Computed values

With HSE06, we obtain for a neutral Ag vacancy in Ti3AgAl4 in P2/m, No. 10 (periodic cell with 32 atoms) a density of states within about 0.4 eV of the Fermi level of 0.538 states/eV per atom.

With HSE06, we obtain for TiWMn in I4mm, No. 107 a density of states within about 0.4 eV of the Fermi level of 0.305 states/eV per atom.

Calculations on Nb substituting for W in V3W in P4/mmm (1 in 8) with r2SCAN yield a density of states within about 0.4 eV of the Fermi level of 1.335 states/eV per atom.

With r2SCAN, we obtain for Pt3ZnPbSb in Amm2 a density of states within about 0.4 eV of the Fermi level of 0.331 states/eV per atom, a shear modulus (Hill average) of 40.50 GPa, a Young's modulus (Hill average) of 109.5 GPa, an energy of mixing from Pt3ZnSb2 and Pt3ZnPb2 in the Cmcm structure of 1.735 meV/atom, a Poisson's ratio (Hill average) of 0.352 and a longitudinal speed of sound in a polycrystal of 3.590 km/s.